compound & space group & method & result \\
\hline
trigonal Ag6MgGe2O6 & P-31m, no. 162 & DFT (r2SCAN) & unit cell volume 195.4 Å³; number of formula units Z 1; volume per atom 13.03 Å³ \\
rhombohedral LuAg3Sb2S6 & R3, no. 146 & r2SCAN+rVV10 & conventional cell volume (hexagonal axes, Z = 3) 925.9 Å³; volume per atom 25.72 Å³ \\
Cs2BaCd2S4 & C2/m & DFT (r2SCAN) & conventional cell volume 585.6 Å³; number of atoms in the cell 18; volume per atom 32.53 Å³ \\
trigonal LiBaHTe & P3m1, no. 156 & r2SCAN+rVV10 & cell volume 93.76 Å³; number of formula units Z 1 \\